Simulation summary

We ran DD-RSH-CAM on an oxygen dopant on a fluorine site (O(F)) in orthorhombic YF3 (space group No. 62) (Wyckoff 4c, x = 0.48, y = 0.25, z = 0.91) and found that its emission width at 300 K (hole capture at charge -1) is 0.89 eV.

We ran r²SCAN on tetragonal Ta4GaP (space group No. 124) and found that its electrons per atom (filled shells, P 3p) is 3.4 and its band centre from the Fermi level (filled shells, P 3p) is -5.96 eV.

We ran PBEsol on orthorhombic PdSnGe (space group No. 31) and found that its volume is 20 Å³ per atom.

When tetragonal La5YMg4 (space group No. 123) is calculated with r²SCAN, the formation energy is -0.1 eV per atom.

We ran r²SCAN on a (101)-oriented surface of monoclinic Zr2Ti2C3 (space group No. 12) and found that its surface energy is 2.0 J/m².

We ran r²SCAN on a (11-20)-oriented surface of hexagonal Zn2InGaO5 (space group No. 194) (top layer Zn2InGaO5, then Zn2InGaO5) and found that its tensile surface stress averaged over directions is 0.8 N/m.

We ran r²SCAN on the (0001) surface of Mg3Sn (space group P63/mmc) (ending in Mg3Sn over Mg3Sn) and found that its work function is 3.7 eV.

We ran r2SCAN+rVV10 on tetragonal Rb4InI5 (space group No. 79) and found that its quadrupole coupling size (In) is 33.0 MHz and its highest NQR line (In) is 5.50 MHz.

We ran r2SCAN+U on triclinic Ca2Mo3O8 (space group No. 2) and found that its shear modulus is 48 GPa and its Young's modulus is 129 GPa.

When tetragonal SrRhSi (space group No. 129) is calculated with r2SCAN+rVV10, the plasma frequency is 3.56 eV, the rms Fermi velocity is 5.31 ×10⁵ m/s, the resistivity times mean free path is 21.0 ×10⁻¹⁶ Ω m², the lowest plasma frequency is 3.35 eV, the highest plasma frequency is 3.95 eV and the resistivity times mean free path along best axis is 17.7 ×10⁻¹⁶ Ω m².

We ran r2SCAN + SOC on tetragonal Al2SiTe (space group No. 122) (remark: The undoped crystal's own electrons and holes change the coefficient by 10 μV/K or more up to 10¹⁸ per cm³ at 900 K, and the second set's often at heavier doping and lower temperature too. Those values hang on the gap, and on giving electrons and holes the same relaxation time. r2SCAN usually makes a gap too narrow. HSE06 gives these bands a gap of 1.45 eV) and found that its undoped carriers of each sign (600 K) is 7.3e+14 per cm³ and its undoped carriers of each sign (900 K) is 7e+16 per cm³.

We ran Stillinger-Weber (force field) on tetragonal Hg3Zn2Te5 (space group No. 119) ([001] axis strained uniaxially by -2.4%) and found that its lowest optical phonon at the zone centre (negative if imaginary) is 28.66 cm⁻¹.

We ran r²SCAN on orthorhombic LaPtAg2 (space group No. 63) and found that its electrons per atom (filled shells, La 5d) is 2.2, its band centre from the Fermi level (filled shells, La 5d) is -2.71 eV, its electrons per atom (filled shells, La 4f) is 0.2, its band centre from the Fermi level (filled shells, La 4f) is -2.48 eV, its electrons per atom (filled shells, Pt 5d) is 9.1 and its band centre from the Fermi level (filled shells, Pt 5d) is -2.92 eV.

When a (010)-oriented surface of orthorhombic MnIr3Al4 (space group No. 47) (top layer Ir2Al2, then MnIrAl2) is calculated with r²SCAN, the work function is 4.7 eV.

We ran r²SCAN on orthorhombic Li5SbS4Cl2 (space group No. 38) and found that its quadrupole coupling size (Cl) is 2.73 MHz and its highest NQR line (Cl) is 1.48 MHz.

We ran r²SCAN on triclinic CuZnP2O7 (space group No. 2) and found that its shear modulus is 53.4 GPa, its Young's modulus is 141 GPa, its Poisson ratio is 0.31, its density is 4.23 g/cm³, its hydrostatic bulk modulus is 115 GPa and its universal anisotropy index is 1.2.